Computed values

Formula & Symmetry & Method & Spin contribution to the total magnetic moment with SOC [μB per formula unit] \\
\hline
F$_8$Fr$_2$Sb & No. 12 & r2SCAN & 0.99 \\
Cu$_2$HfZr$_3$ & No. 123 & r2SCAN & 1.00 \\
Te$_2$Y$_7$Zn$_2$ & No. 44 & r2SCAN & 0.89 \\
SbSn$_2$Y$_4$ & No. 122 & r2SCAN & 1.02 \\
PuRuSb & No. 189 & r2SCAN & 4.34 \\